DFT results

r²SCAN run on cubic RuScBa2O6 (Fm-3m) (remark: not the ground state) finished: conventional cell volume (Z = 4) = 539.7 Å³, volume per atom = 13.49 Å³
r²SCAN run on Mg5Zn (R32) finished: conventional cell volume (hexagonal axes, 18 atoms) = 373.9 Å³
PBEsol run on tetragonal Zn2NaCsP2 (P4mm) finished: conventional cell volume = 140.4 Å³, number of formula units Z = 1
SG4 run on monoclinic BiSbGe2O7 (C2) finished: conventional cell volume (22 atoms) = 313.9 Å³
PBE+D3(BJ) run on tetragonal Sb2AlP3 (I-4m2) finished: conventional cell volume = 300.7 Å³, number of atoms in the cell = 12
PBEsol run on Y2CoAl3 (Cm) finished: conventional cell volume = 231.4 Å³, number of formula units Z = 2
PBE run on TaNbWC3 (P3m1) finished: conventional cell volume = 65.70 Å³, number of atoms in the cell = 6
PBEsol run on metacinnabar (mercury sulfide) finished: conventional cell volume (Z = 4) = 204.2 Å³
MEAM (force field) run on tetragonal Al3Fe2 (I4/mmm) finished: conventional cell volume (10 atoms) = 132.5 Å³, volume per atom = 13.25 Å³
PBEsol run on tetragonal Pb3Lu6O2 (I4/mmm) finished: conventional cell volume = 495.3 Å³, number of formula units Z = 2
r²SCAN run on trigonal AuLaSeSO8 (P3m1) finished: conventional cell volume = 191.7 Å³, number of atoms in the cell = 12
r2SCAN+rVV10 run on tetragonal NiBa2O4 (I4/mmm) finished: conventional cell volume = 200.0 Å³, number of formula units Z = 2
r²SCAN run on tetragonal AlYN2 (I-42d) finished: conventional cell volume (16 atoms) = 204.0 Å³
optPBE-vdW run on cubic AuNiMg2 (Fm-3m) finished: conventional cell volume = 257.8 Å³, number of formula units Z = 4
HSE06 run on tetragonal PdPt5Nb4 (P4/mmm) finished: conventional cell volume = 157.9 Å³, number of formula units Z = 1
PBEsol run on BaSnS3 (R-3c) finished: conventional cell volume (hexagonal axes, 30 atoms) = 743.4 Å³, volume per atom = 24.78 Å³